When tetragonal CdAs$_2$ [I4$_1$22, #98] is calculated with DFT-HSE06, the bulk modulus in HSE06 is 43 GPa, the shear modulus in HSE06 is 22 GPa and the Young's modulus in HSE06 is 57 GPa. When monoclinic LiBO$_2$ is calculated with DFT-HSE06, the bulk modulus in HSE06 is 61 GPa, the shear modulus in HSE06 is 31 GPa and the Young's modulus in HSE06 is 80 GPa. When rhombohedral Na$_2$CuBe$_3$P$_3$ [R3m, #160] is calculated with DFT-HSE06, the bulk modulus in HSE06 is 61 GPa, the shear modulus in HSE06 is 39 GPa and the Young's modulus in HSE06 is 97 GPa. We ran DFT-HSE06 on cubic Ra$_2$AuSb [Fm$\bar{3}$m, #225] and found that its bulk modulus in HSE06 is 30 GPa, its shear modulus in HSE06 is 18 GPa and its Young's modulus in HSE06 is 45 GPa.